Computed values

Calculations on AgCu2Se3 (space group Cc, #9) with r²SCAN yield an E above hull of 65 meV/atom, an energy of cohesion of 3.15 eV per atom, a D(E_F) of 0.82 per eV per atom, a bare linear specific-heat coefficient γ_b of 11.58 mJ/(mol K²) and a calculated density of 5.99 g/cc.
With r²SCAN, we obtain for Au2Ba3In9 (space group Immm, #71) an E above hull of 84 meV/atom, an energy of cohesion of 2.99 eV per atom, a D(E_F) of 0.40 per eV per atom, a bare linear specific-heat coefficient γ_b of 13.2 mJ/(mol K²), a calculated density of 7.74 g/cc and a formation energy with SOC of -0.520 eV per atom.
Calculations on Ag2Ta4O11 (space group R-3c) with a learned potential, harmonic, on a structure that the potential relaxed and DFT didn't yield an upper edge divided by lower edge of the lowest-frequency gap in the phonon spectrum computed with a machine-learning force field (1 without a gap) of 1.05, an E_ZP (ML potential) of 64.0 meV/atom and a harmonic lattice entropy at 298 K from ML force field phonons of 401 J/(mol K).
With r²SCAN+rVV10, we obtain for Fe5K7S10 (space group C2/c, #15) a heat capacity C_v at 50 K of 169 J/(mol K), a heat capacity C_v at 100 K of 334 J/(mol K), a heat capacity C_v at 200 K of 466 J/(mol K), a heat capacity C_v at 298 K of 506 J/(mol K), a heat capacity C_v at 600 K of 537 J/(mol K) and a heat capacity C_v at 1000 K of 546 J/(mol K).
Calculations on As3Se4TeY8 (space group R-3m, #166) with r²SCAN+rVV10 yield an E above hull of 22 meV/atom, an energy of cohesion of 5.52 eV per atom, a D(E_F) of 0.30 per eV per atom, a bare linear specific-heat coefficient γ_b of 11.2 mJ/(mol K²), a calculated density of 5.80 g/cc and a formation energy with SOC of -1.944 eV per atom.
Calculations on Ca2Ga12Pt (space group P4/mmm, #123) with r²SCAN yield an E above hull of 4 meV/atom, an energy of cohesion of 3.34 eV per atom, a D(E_F) of 0.26 per eV per atom, a bare linear specific-heat coefficient γ_b of 9.0 mJ/(mol K²), a calculated density of 6.38 g/cc and a formation energy with SOC of -0.415 eV per atom.
With r²SCAN+U, we obtain for MoO6Sr2Ti (space group Pmmm, #47) an E above hull of 11 meV/atom, a D(E_F) of 0.07 per eV per atom, a bare linear specific-heat coefficient γ_b of 1.5 mJ/(mol K²) and a calculated density of 5.55 g/cc.
Calculations on PaPuSe4 (space group P4/mmm, #123) with r²SCAN+rVV10 yield an energy of cohesion of 5.23 eV per atom, a D(E_F) of 0.11 per eV per atom, a bare linear specific-heat coefficient γ_b of 1.56 mJ/(mol K²), a calculated density of 8.33 g/cc and a formation energy with SOC of -1.659 eV per atom.
With PBEsol+DMFT, we obtain for AgAuPd6 (space group P4/mmm, #123) (in the unit cell of Pd6AuCu) an electronic specific heat coefficient C_el/T of 22.144 mJ/(mol K²).
With r²SCAN, we obtain for O8Sr6Zr (space group Fm-3m, #225) a lattice vibrational entropy at 50 K of 27 J/(mol K), a lattice vibrational entropy at 100 K of 100 J/(mol K), a lattice vibrational entropy at 200 K of 253 J/(mol K), a lattice vibrational entropy at 298 K of 375 J/(mol K), a lattice vibrational entropy at 600 K of 616 J/(mol K) and a lattice vibrational entropy at 1000 K of 802 J/(mol K).
With r²SCAN, we obtain for CeCoHP (space group P4/nmm, #129) an E above hull of 0.0 meV/atom, an energy of cohesion of 4.59 eV per atom, a D(E_F) of 0.84 per eV per atom, a bare linear specific-heat coefficient γ_b of 7.88 mJ/(mol K²) and a calculated density of 6.71 g/cc.
With r²SCAN, we obtain for Al3Ca2Ni (space group R-3m, #166) an E above hull of 85 meV/atom, an energy of cohesion of 3.61 eV per atom, a D(E_F) of 0.50 per eV per atom, a bare linear specific-heat coefficient γ_b of 7.08 mJ/(mol K²) and a calculated density of 3.14 g/cc.
Calculations on sinoite (N2OSi2) (temperature: 300) with self-consistent phonons (a learned potential corrected by r²SCAN+rVV10, on DFT's structure as the potential relaxed it when warm) yield a vibrational contribution to the free energy at 300 K by SCPH with an interatomic potential corrected to the r2SCAN level of 100.9 meV/atom, a vibrational entropy at 300 K by SCPH in a potential corrected to r2SCAN of 50.5 J/(mol K), a minimum T with no imaginary phonon modes (SCPH + r²SCAN-corrected MLIP) of 0.0 K and an anharmonicity measure σ^A at 300 K without zero-point motion (SCPH, r2SCAN-corrected potential) of 0.13. In experiments on it, the standard entropy is 44.26 J/(mol K) (sinoite, 298.15 K).
With PBEsol+DMFT, we obtain for AsNiZn (space group P4/nmm, #129) an electronic specific heat coefficient C_el/T of 3.420 mJ/(mol K²).
With PBEsol+DMFT, we obtain for Y2CoIr2Au (space group C2/m) an electronic specific heat coefficient C_el/T of 28.146 mJ/(mol K²).
Calculations on C2GeSV4 (space group P-6m2, #187) with r²SCAN yield an E above hull of 70 meV/atom, an energy of cohesion of 5.78 eV per atom, a D(E_F) of 0.67 per eV per atom, a bare linear specific-heat coefficient γ_b of 12.56 mJ/(mol K²) and a calculated density of 6.02 g/cc.
Calculations on Ba3SSe2 (space group P-3m1, #164) with r²SCAN+rVV10 yield a heat capacity C_v at 50 K of 73.8 J/(mol K), a heat capacity C_v at 100 K of 120.6 J/(mol K), a heat capacity C_v at 200 K of 141.0 J/(mol K), a heat capacity C_v at 298 K of 145.8 J/(mol K), a heat capacity C_v at 600 K of 148.8 J/(mol K) and a heat capacity C_v at 1000 K of 149.4 J/(mol K).
Calculations on AlAsGaSb (space group P3m1, #156) with r²SCAN yield a frequency of the lowest Γ-point optical mode (negative values denote imaginary frequencies) of 53.65 cm^-1, an average linear thermal expansion coefficient at 300 K of 5.246 10⁻⁶/K, an α_⊥c(300 K) of 5.246 10⁻⁶/K, a linear thermal expansivity along c at 300 K of 5.245 10⁻⁶/K, a Grüneisen parameter at 300 K of 0.673 and a C_p at 300 K of 92.28 J/(mol K).
Calculations on Cu4PtRh3 (space group P2/m, #10) with PBEsol+DMFT yield an electronic specific heat coefficient C_el/T of 18.672 mJ/(mol K²).
With r²SCAN, we obtain for BNi3 (space group Pnma, #62) a lattice vibrational entropy at 50 K of 4.0 J/(mol K), a lattice vibrational entropy at 100 K of 21.2 J/(mol K), a lattice vibrational entropy at 200 K of 59.6 J/(mol K), a lattice vibrational entropy at 298 K of 90.4 J/(mol K), a lattice vibrational entropy at 600 K of 153.6 J/(mol K) and a lattice vibrational entropy at 1000 K of 202.8 J/(mol K). When BNi3 (Pnma) is measured, the standard entropy is 87.9 J/(mol K) (orthorhombic, 298 K).
With PBEsol+DMFT, we obtain for Cu4MnS5 (space group I-4, #82) an electronic specific heat coefficient C_el/T of 22.00 mJ/(mol K²).
With r²SCAN, we obtain for Tm2Ni2Sn (space group P4/mbm) (remark: 4f levels left out) an E above hull of 18 meV/atom, a D(E_F) of 0.54 per eV per atom, a bare linear specific-heat coefficient γ_b of 6.35 mJ/(mol K²), a calculated density of 10.16 g/cc and a formation energy with SOC of -0.629 eV per atom.
Calculations on C3Cr2V2 (space group C2/m, #12) with r²SCAN yield a heat capacity C_v at 50 K of 7.7 J/(mol K), a heat capacity C_v at 100 K of 39.9 J/(mol K), a heat capacity C_v at 200 K of 91.7 J/(mol K), a heat capacity C_v at 298 K of 122.5 J/(mol K), a heat capacity C_v at 600 K of 157.5 J/(mol K) and a heat capacity C_v at 1000 K of 168.0 J/(mol K).
Calculations on Al2CN2Ti5 (space group R-3m, #166) with PBEsol+DMFT yield an electronic specific heat coefficient C_el/T of 12.19 mJ/(mol K²).
Calculations on Co2IrPt (space group R-3m) with r²SCAN yield an E above hull of 97 meV/atom, an energy of cohesion of 5.56 eV per atom, a D(E_F) of 1.01 per eV per atom, a bare linear specific-heat coefficient γ_b of 9.56 mJ/(mol K²), a calculated density of 15.96 g/cc and a formation energy with SOC of 0.002 eV per atom.
Calculations on glassy silicon aluminum boron oxynitride (Al/(Si+Al+B) = 0.23, B/(Si+Al+B) = 0.21, N/(N+O) = 0.4) with r²SCAN+rVV10 (remark: a learned potential made the glass) yield a phonon contribution to the entropy at 300 K of 1.40 k_B per atom and a ZPE of 110 meV/atom.
With PBEsol+DMFT, we obtain for BCTaV (space group P-6m2, #187) an electronic specific heat coefficient C_el/T of 3.860 mJ/(mol K²).
Calculations on L12 NiPt3 (space group Pm-3m) with PBEsol+DMFT yield an electronic specific heat coefficient C_el/T of 27.380 mJ/(mol K²).
Calculations on MnS2Se4V2 (space group R3m, #160) with r²SCAN+rVV10 yield a heat capacity C_v at 50 K of 48.6 J/(mol K), a heat capacity C_v at 100 K of 123.3 J/(mol K), a heat capacity C_v at 200 K of 187.2 J/(mol K), a heat capacity C_v at 298 K of 206.1 J/(mol K), a heat capacity C_v at 600 K of 219.6 J/(mol K) and a heat capacity C_v at 1000 K of 222.3 J/(mol K).
With r²SCAN, we obtain for Mn9NbTa2 (space group P1, #1) an energy of cohesion of 4.29 eV per atom, a D(E_F) of 0.77 per eV per atom, a bare linear specific-heat coefficient γ_b of 21.7 mJ/(mol K²), a calculated density of 9.34 g/cc and a formation energy with SOC of -0.010 eV per atom.
With r²SCAN, we obtain for Al2Co2IrRhTi2 (space group P-4m2, #115) an E above hull of 0.0 meV/atom, an energy of cohesion of 5.69 eV per atom, a D(E_F) of 0.30 per eV per atom, a bare linear specific-heat coefficient γ_b of 5.68 mJ/(mol K²), a calculated density of 8.73 g/cc and a formation energy with SOC of -0.868 eV per atom.
With PBEsol+DMFT, we obtain for VIr3 (space group P63/mmc) an electronic specific heat coefficient C_el/T of 3.856 mJ/(mol K²).